DFT results

Crystal & Space group & Functional & Result \\
\hline
Ba$_2$Pt$_4$AgZn$_3$ & No. 115 & r2SCAN & DOS at the Fermi level (SOC included) 0.22 per eV per atom \\
YAl$_4$Sn & No. 216 & r2SCAN & DOS at the Fermi level (SOC included) 0.56 per eV per atom \\
NaPd2PtSi2 & Imm2 & r2SCAN & DOS at the Fermi level (SOC included) 0.24 per eV per atom \\
ZrTiCoIr & No. 216 & r2SCAN & DOS at the Fermi level (SOC included) 0.60 per eV per atom; cohesive energy per atom with spin-orbit coupling (SOC) 5.96 eV/atom \\
La$_2$BiTe & No. 141 & r2SCAN+rVV10 & DOS at the Fermi level (SOC included) 0.48 per eV per atom \\
FeCo$_5$Pt$_6$ & No. 71 & r2SCAN & DOS at the Fermi level (SOC included) 0.72 per eV per atom; cohesive energy per atom with spin-orbit coupling (SOC) 5.06 eV/atom \\
Ti$_5$CuSb$_3$ & No. 193 & r2SCAN & DOS at the Fermi level (SOC included) 0.53 per eV per atom \\
SrAu12Al6 & R-3m & r2SCAN & DOS at the Fermi level (SOC included) 0.28 per eV per atom \\
ScAu$_3$Al$_2$ & No. 194 & r2SCAN & DOS at the Fermi level (SOC included) 0.27 per eV per atom \\
Hf$_2$AgGa$_3$ & No. 8 & r2SCAN & DOS at the Fermi level (SOC included) 0.35 per eV per atom \\
MnPtSi & No. 62 & r2SCAN & DOS at the Fermi level (SOC included) 0.41 per eV per atom; cohesive energy per atom with spin-orbit coupling (SOC) 5.00 eV/atom \\
Pd$_4$Ag$_3$Au$_4$ & No. 71 & r2SCAN & DOS at the Fermi level (SOC included) 0.37 per eV per atom \\
Ag$_2$SbTe & No. 38 & r2SCAN & DOS at the Fermi level (SOC included) 0.34 per eV per atom \\
BaPt$_2$Zn$_3$ & No. 191 & r2SCAN & DOS at the Fermi level (SOC included) 0.33 per eV per atom \\
TaVSi4 & P2 & r2SCAN & DOS at the Fermi level (SOC included) 0.41 per eV per atom; cohesive energy per atom with spin-orbit coupling (SOC) 5.56 eV/atom \\
AmAgZnP2 & P3m1 & r2SCAN & DOS at the Fermi level (SOC included) 0.55 per eV per atom \\
WCrB$_2$ & No. 109 & r2SCAN & DOS at the Fermi level (SOC included) 0.44 per eV per atom; cohesive energy per atom with spin-orbit coupling (SOC) 6.26 eV/atom \\
YbCdSn & No. 189 & r2SCAN & DOS at the Fermi level (SOC included) 0.51 per eV per atom \\
CaTi$_3$Bi$_4$ & No. 69 & r2SCAN & DOS at the Fermi level (SOC included) 0.41 per eV per atom \\
Fe$_7$Pt & No. 229 & r2SCAN & DOS at the Fermi level (SOC included) 0.36 per eV per atom; cohesive energy per atom with spin-orbit coupling (SOC) 4.79 eV/atom \\
LaIr2As2 & P4/nmm & r2SCAN & DOS at the Fermi level (SOC included) 0.53 per eV per atom \\
Zr$_6$RuTe$_2$ & No. 189 & r2SCAN & DOS at the Fermi level (SOC included) 0.67 per eV per atom \\
La2FePt3Si4 & P-4m2 & r2SCAN & DOS at the Fermi level (SOC included) 0.41 per eV per atom; cohesive energy per atom with spin-orbit coupling (SOC) 5.67 eV/atom \\
TaPd$_6$Cu$_3$ & No. 11 & r2SCAN & DOS at the Fermi level (SOC included) 0.39 per eV per atom \\